Simulation summary

When HfTiPtSe₆ [P3m1, No. 156] is calculated with BEEF-vdW, the unit-cell volume (Z = 1) is 230.2 Å³.
We ran DFT (r2SCAN) on CsO₃Br [R3m, No. 160] and found that its unit-cell volume (hexagonal axes, 15 atoms) is 301.1 Å³ and its volume per atom is 20.07 Å³.
When Mg₃RuAu₂ [P4/mmm, No. 123] is calculated with DFT (LDA), the unit-cell volume (Z = 1) is 95.38 Å³ and the volume per atom is 15.90 Å³.
When Hg₂PBrCl [C2/m, No. 12] is calculated with r²SCAN+rVV10, the unit-cell volume is 490.0 Å³ and the number of formula units Z is 4.
We ran DFT (r2SCAN) on CdSnGeAsP [P1, No. 1] and found that its unit-cell volume (Z = 1) is 120.7 Å³ and its volume per atom is 24.14 Å³.
When half-Heusler hafnium nickel tin [F-43m, No. 216] is calculated with BEEF-vdW, the unit-cell volume (12 atoms) is 231.5 Å³.
We ran DFT-PBEsol on YPd₂Zn₄ [P4₂/mnm, No. 136] and found that its unit-cell volume is 227.8 Å³ and its number of atoms in the cell is 14.
We ran DFT-PBEsol on PdTeI [P4₂/mmc, No. 131] and found that its unit-cell volume is 348.7 Å³ and its number of formula units Z is 4.
We ran DFT-PBEsol on Ga₅As₄Sb [Cm, No. 8] and found that its unit-cell volume (20 atoms) is 475.6 Å³.
When Y₄As₂O₃ [P-6m2, No. 187] is calculated with MACE-MPA-0+D3(BJ) (machine-learned potential), the unit-cell volume (9 atoms) is 171.1 Å³.
We ran DFT (r2SCAN) on Ba₂Pd₉Sb₃ [C2/c, No. 15] and found that its unit-cell volume is 1141 Å³ and its number of atoms in the cell is 56.
When TiMo₄Ga₂ [Pm, No. 6] is calculated with DFT (r2SCAN), the unit-cell volume is 1059 Å³ and the number of atoms in the cell is 70.
When RbScO₂ [P6₃/mmc, No. 194] is calculated with DFT (r2SCAN), the unit-cell volume (Z = 2) is 116.9 Å³.
When HfTa₃P₄ [Pm-3m, No. 221] is calculated with DFT-PBEsol, the unit-cell volume is 128.9 Å³, the number of atoms in the cell is 8 and the volume per atom is 16.11 Å³.
We ran mBEEF on Al₂Ga₂S₅Se [C2, No. 5] and found that its unit-cell volume is 363.8 Å³, its number of formula units Z is 2 and its volume per atom is 18.19 Å³.
When KCuAlF₆ [Pnma, No. 62] is calculated with DFT (r2SCAN), the unit-cell volume (36 atoms) is 454.7 Å³.
We ran r²SCAN+rVV10 on lithium formate monohydrate (CH₃LiO₃) and found that its unit-cell volume (Z = 4) is 292.8 Å³ and its volume per atom is 9.150 Å³.
When Mn₃AgN [P-4m2, No. 115] is calculated with DFT-PBEsol, the unit-cell volume (5 atoms) is 57.95 Å³.
We ran HSE06+D3 on α-mercuric sulfide and found that its unit-cell volume (Z = 3) is 152.6 Å³.
When Ni₃Cu [P6₃/mmc, No. 194] is calculated with DFT (r2SCAN), the unit-cell volume (8 atoms) is 85.84 Å³.
When Nb₃Te₅ [P1, No. 1] is calculated with PET-MAD-S 1.6+D3(BJ) (machine-learned potential), the unit-cell volume is 404.6 Å³ and the number of atoms in the cell is 16.
When CaYH₄ [P4/mmm, No. 123] is calculated with DFT (r2SCAN), the unit-cell volume is 73.92 Å³ and the number of formula units Z is 1.
When VW [Pm-3m, No. 221] is calculated with DFT (r2SCAN), the unit-cell volume is 28.82 Å³ and the number of atoms in the cell is 2.
When La₅Nb₂O₁₂ [C2/m, No. 12] is calculated with DFT (r2SCAN), the unit-cell volume (38 atoms) is 594.3 Å³.
We ran DFT (r2SCAN) on NaTa₁₂Nb₄W₅Se₂ [P4/mmm, No. 123] and found that its unit-cell volume (Z = 1) is 424.8 Å³.
We ran DFT (r2SCAN) on ZrN (zirconium mononitride) [P6₃/mmc, No. 194] and found that its unit-cell volume (8 atoms) is 98.24 Å³.
We ran r²SCAN+rVV10 on CsHS₆ [P-1, No. 2] and found that its unit-cell volume is 781.4 Å³ and its number of formula units Z is 4.
We ran DFT (r2SCAN) on NbAgNi₄ [F-43m, No. 216] and found that its unit-cell volume (24 atoms) is 298.2 Å³.
We ran r²SCAN+rVV10 on Ba2TiO4 [P21/c] and found that its unit-cell volume is 489.2 Å³ and its number of atoms in the cell is 28.
When pyrochlore Lu₂V₂O₇ is calculated with hybrid DFT (HSE06), the unit-cell volume (Z = 8) is 968.0 Å³.
We ran DFT (r2SCAN) on Ca3Mg4Au4 [Immm] and found that its unit-cell volume (Z = 2) is 504.9 Å³ and its volume per atom is 22.95 Å³.
When GeAsTe [Pnna, No. 52] is calculated with r²SCAN+rVV10, the unit-cell volume is 707.3 Å³ and the number of atoms in the cell is 24.